Calculations on monoclinic PtS2Cl2 [C2/m] with vdW-DF-cx yield a volume of the unit cell of 204.6 Å³ and a number of formula units Z of 2.
With DFT (r2SCAN), we obtain for TlNa2Bi [Pmmn] a volume of the unit cell of 224.6 Å³ and a number of formula units Z of 2.
Calculations on Nb8Fe [Fmmm] with DFT (r2SCAN) yield a volume of the unit cell (Z = 4) of 622.1 Å³.
Calculations on orthorhombic Al6N3P2As [Pmm2] with DFT-PBEsol yield a volume of the unit cell of 148.9 Å³ and a number of atoms in the cell of 12.
With DFT (LDA), we obtain for rock-salt indium(III) nitride [Fm-3m] a volume of the unit cell (8 atoms) of 97.36 Å³ and a volume per atom of 12.17 Å³.
Calculations on orthorhombic Sr2CaAu [Amm2] with r2SCAN+SOC yield a volume of the unit cell of 318.9 Å³ and a number of atoms in the cell of 8.
Calculations on RbKF2 [R-3m] with PBEsol+D3(BJ) yield a volume of the unit cell (hexagonal axes) of 232.4 Å³ and a number of atoms in the cell of 12.
Calculations on RbSiH3 [P21/m] with DFT-PBEsol yield a volume of the unit cell (10 atoms) of 171.4 Å³.
Calculations on monoclinic MgZn3Se2STe [Pm] with DFT (LDA) yield a volume of the unit cell of 184.9 Å³ and a number of formula units Z of 1.
Calculations on orthorhombic ScVSi2 [Pmn21] with PET-OMAD-S (machine-learned potential) yield a volume of the unit cell of 120.0 Å³ and a number of formula units Z of 2.
With PET-OMat-S+D3(BJ) (machine-learned potential), we obtain for tetragonal MgScNO [P4/mmm] a volume of the unit cell (Z = 1) of 42.10 Å³.
With hybrid DFT (HSE06), we obtain for orthorhombic Mg2CdS2Se [Cmc21] a volume of the unit cell of 591.3 Å³ and a number of atoms in the cell of 24.